Calculations on Au3AgZn2 (P4/mmm, tetragonal) with r²SCAN+rVV10 yield a ΔHf of -0.18 eV/atom.

Calculations on Ca2RuIrSn4 (Amm2, orthorhombic) with r²SCAN yield a ΔHf of -0.53 eV/atom.

Calculations on anglesite (lead(II) sulfate) with r²SCAN yield a ΔHf of -1.59 eV/atom. Experiment gives it a formation enthalpy of -219.9 kcal/mol (BaSO4 type, 298 K).

Calculations on ordered Mg0.5Hg0.5S (I-42d, tetragonal) with GGA-PBEsol yield a ΔHf of -0.81 eV/atom.